First-principles data

compound, space group, theory, result
tetragonal Sr-Au-Sn compound SrAuSn3, I4mm, GGA-PBEsol, DOS within ~0.2 eV of E_F 0.299 states/eV per atom; elastic stiffness coefficient c11 53.35 GPa; elastic stiffness coefficient c12 68.03 GPa; elastic stiffness coefficient c13 51.10 GPa; elastic stiffness coefficient c33 77.04 GPa; elastic stiffness coefficient c44 11.30 GPa
hexagonal silver platinum gallium silicide Ag4Pt2GaSi, P-6m2, HISS, DOS within ~0.2 eV of E_F 0.357 states/eV per atom